Calculated properties

According to HSE06, trigonal Ca3Te2S in P-3m1 has an electronic contribution to the dielectric constant of 5.46, a refractive index n of 2.34, an optical anisotropy Δn of 0.021, a below-gap reflectance of 0.160 and an optical polarizability of 24.6 Å³ per formula unit.

At the HSE06 level, rhombohedral SnPtBa2O6 in R-3m shows an electronic contribution to the dielectric constant of 4.67, a refractive index n of 2.16, an optical anisotropy Δn of 0.152, a below-gap reflectance of 0.135 and an optical polarizability of 19.2 Å³ per formula unit.

At the HSE06 level, monoclinic Al2ZnSe2S2 in C2 shows an electronic contribution to the dielectric constant of 5.07, a refractive index n of 2.25, an optical anisotropy Δn of 0.021, a below-gap reflectance of 0.148 and an optical polarizability of 21.7 Å³ per formula unit.

At the HSE06 level, CoSb2O3Br2 in P-1 shows an electronic contribution to the dielectric constant of 4.46, a refractive index n of 2.11, an optical anisotropy Δn of 0.246, a below-gap reflectance of 0.128 and an optical polarizability of 20.7 Å³ per formula unit.

At the r²SCAN and r²SCAN+rVV10 level, monoclinic WO8P2 in C2/m shows an electronic contribution to the dielectric constant of 3.39, an ionic dielectric constant ε_ion of 6.17, a refractive index n of 1.84, an optical anisotropy Δn of 0.202, a below-gap reflectance of 0.088 and an optical polarizability of 14.1 Å³ per formula unit.

According to r²SCAN and r²SCAN+rVV10, orthorhombic Sn2SrO3 in Pcca has an electronic contribution to the dielectric constant of 3.92, a refractive index n of 1.98, an optical anisotropy Δn of 0.177, a below-gap reflectance of 0.108, an optical polarizability of 15.9 Å³ per formula unit and a highest infrared-active longitudinal optical mode frequency of 567 cm^-1.

According to r2SCAN, Na2Cd(SO4)2·4H2O in P21/c has an electronic contribution to the dielectric constant of 2.31, an ionic dielectric constant ε_ion of 4.15, a refractive index n of 1.52, an optical anisotropy Δn of 0.009, a below-gap reflectance of 0.043 and an optical polarizability of 18.7 Å³ per formula unit.

Measurements on YOF (orthorhombic) find a refractive index of 1.76 (at 589 nm). At the r2SCAN level, cubic YOF in F-43m shows an electronic contribution to the dielectric constant of 3.33, an ionic dielectric constant ε_ion of 10.1, a refractive index n of 1.83, an optical anisotropy Δn of 0.000, a below-gap reflectance of 0.085 and an optical polarizability of 4.07 Å³ per formula unit.

At the HSE06 level, hexagonal LaSiO3F in P-62c shows an electronic contribution to the dielectric constant of 2.98, a refractive index n of 1.73, an optical anisotropy Δn of 0.004, a below-gap reflectance of 0.071 and an optical polarizability of 7.48 Å³ per formula unit.

In the lab, Ag3SbS3 (pyrargyrite, R3c) shows a refractive index of 3.1 (at 589 nm) and a size of the birefringence of 0.203 (at 589 nm). According to r2SCAN, pyrostilpnite Ag3SbS3 has an electronic contribution to the dielectric constant of 8.27, an ionic dielectric constant ε_ion of 6.29, a refractive index n of 2.88, an optical anisotropy Δn of 0.063, a below-gap reflectance of 0.234 and an optical polarizability of 26.3 Å³ per formula unit.

At the r2SCAN level, Ba3Sc2O5F2 in I4/mmm shows an electronic contribution to the dielectric constant of 3.63, an ionic dielectric constant ε_ion of 15.1, a refractive index n of 1.91, an optical anisotropy Δn of 0.091, a below-gap reflectance of 0.097 and an optical polarizability of 21.3 Å³ per formula unit.

At the r²SCAN and r²SCAN+rVV10 level, tetragonal Ga2SbP in P-4m2 shows an electronic contribution to the dielectric constant of 12.4, an ionic dielectric constant ε_ion of 1.84, a refractive index n of 3.52, an optical anisotropy Δn of 0.043, a below-gap reflectance of 0.311 and an optical polarizability of 18.2 Å³ per formula unit.